First-principles data

When rhombohedral PtSnTe6Ti (space group R3, no. 146) is calculated with PBEsol+DMFT, the electronic specific heat coefficient is 17.514 mJ/(mol K²).